Calculated properties

BCrMo2O6 in Pnma
functional: r²SCAN+U
calculated density: 5.62 g/cc
signed distance to the hull of all other phases (positive above): 83 meV/atom

NbNiPd in Cmcm
functional: r2SCAN meta-GGA
imaginary dielectric function ε2 (interband only) at 0.5 eV: 60
imaginary dielectric function ε2 (interband only) at 0.75 eV: 49
imaginary dielectric function ε2 (interband only) at 1 eV: 34
imaginary dielectric function ε2 (interband only) at 1.25 eV: 29
imaginary dielectric function ε2 (interband only) at 1.5 eV: 27
imaginary dielectric function ε2 (interband only) at 2 eV: 27

AlP(110)/GeS(100)
functional: r²SCAN+rVV10
work of separation per unit area: 0.42 J m-2
minimum distance across the interface d_min: 2.37 Å
interface dipole potential: 0.75 eV

Ta2Rh2Pt in C2/m
functional: r2SCAN meta-GGA
DOS at the Fermi level: 0.67 per eV per atom

Pd4CuAu4 in I4/mmm
functional: r2SCAN meta-GGA
Pd 4d orbital occupancy per atom: 9.4
mean energy of the filled palladium 4d states measured from the Fermi level: -2.13 eV
Cu 3d orbital occupancy per atom: 9.8
mean energy of the filled copper 3d states measured from the Fermi level: -2.00 eV
Au 5d orbital occupancy per atom: 9.7
mean energy of the filled gold 5d states measured from the Fermi level: -4.15 eV

SnGeSi4C4 in Cm, -3.6% biaxial strain in the (010) plane
functional: r2SCAN meta-GGA
computed band-gap energy: 0.00 eV

Si3C in Cmcm, neutral C vacancy, 32-atom cell, C-rich
functional: DFT (PBEsol)
defect formation enthalpy ΔHf: 0.18 eV

SrCaCu2O4 in Amm2
functional: r²SCAN shifted to the HSE06 gap
computed absorption onset energy minus bandgap: 0.10 eV
direct absorption edge (α = 10 μm⁻¹): 3.49 eV
direct absorption coefficient at 589 nm: 0.00 per μm
ideal PCE at 0.5 μm absorber thickness (direct transitions only): 1.7 %

AgAuCuSn in Pmmm
functional: DFT (PBEsol)
enthalpy of formation: -0.01 eV per atom

BaCu2O2(001)/rhombohedral CuAlO2(01-12) heterojunction
functional: r²SCAN+rVV10 with HSE06 band edges
valence-band offset (BaCu2O2 minus CuAlO2): -0.28 eV
conduction-band offset (BaCu2O2 minus CuAlO2): -1.20 eV

Fe13Si2(11-2) surface in P-1
functional: r2SCAN meta-GGA
vacuum work function: 4.76 eV

Zr4RuCu in Cmmm
functional: r2SCAN meta-GGA
spectral reflectance R(λ) at 450 nm: 56 %
spectral reflectance R(λ) at 550 nm: 59 %
spectral reflectance R(λ) at 633 nm: 59 %
spectral reflectance R(λ) at 650 nm: 59 %

wadeite-type K2O9Si3Ti
functional: r2SCAN meta-GGA
bandgap pressure coefficient αP: 48.5 meV/GPa
computed dE_g/d ln V: -3.76 eV
computed direct-gap volume deformation potential aV: -3.93 eV
B: 77.6 GPa

crystalline Rh3Ru on amorphous ZrO2 with 4.5 O/nm² between them
functional: r2SCAN meta-GGA
remark: a learned potential made the glass; this method failed its lab check
gate electrode EWF: 5.303 eV

CePa3Se8 in R-3m
functional: r²SCAN+rVV10
size of the spin moment per cerium atom with spin-orbit interaction included: 0.91 μ_B
net μ_spin (SOC): 2.71 μB per formula unit

BaO2Sr in R-3m
functional: r2SCAN meta-GGA
combined compliance S11 + S12 (0 K): 6.67 1/TPa
s13(0 K): -2.45 1/TPa
s33(0 K): 8.75 1/TPa

Al2Au5Sn2 in P-1, 119Sn Mössbauer resonance
functional: r2SCAN meta-GGA
chemical isomer shift of tin relative to SnO2 or CaSnO3: 2.35 mm/s
quadrupole splitting (QS) at the Sn site: 0.68 mm/s
principal EFG component Vzz at the Sn site: -7.42 ×10²¹ V/m²
asymmetry parameter of the electric field gradient at Sn: 0.79

Co3Sc2Sn in P63/mmc
functional: r²SCAN with spin–orbit coupling
orbital moment of Co for c-axis magnetisation: 0.067 μ_B
orbital moment of Sn for c-axis magnetisation: 0.001 μ_B
mL(Co) with spins along the a direction: 0.071 μ_B
mL(Sn) with spins along the a direction: 0.002 μ_B

Mo3Si4Tb2 in P21/c
functional: r2SCAN meta-GGA
average interband dielectric loss factor ε″ over the 800–2500 nm band: 34

Pd8Sb3 in R-3c
functional: r2SCAN meta-GGA
bulk modulus B0: 146 GPa

Cu2In3Al in R3m
functional: G0W0 from r²SCAN
inelastic lifetime τ of 2 eV electrons in the G0W0 approximation: 15.7 fs
hot-electron inelastic mean free path at 2 eV calculated with G0W0: 20.3 nm
hot-electron inelastic mean free path at 5 eV calculated with G0W0: 3.9 nm
quasihole lifetime at 2 eV from one-shot GW: 10.8 fs
hole λ_inel (2 eV, G₀W₀): 9.8 nm

Al2LiPS2 in I-4m2, start: r²SCAN
functional: G0W0 from r²SCAN
minimum direct G0W0 band gap (r2SCAN starting point): 4.02 eV
difference between the direct and fundamental band gaps (G0W0 from r2SCAN): 0.13 eV

strontium digallide(10-11) surface in P6/mmm, Ga-terminated, with Sr beneath
functional: r2SCAN meta-GGA
outward relaxation of surface Ga atoms relative to the slab center: -0.22 Å

Y10Sn3Te3 in P-62m
functional: r2SCAN meta-GGA
avg. Bader charge (Y): 1.25 e
avg. Bader charge (Sn): -2.33 e
avg. Bader charge (Te): -1.83 e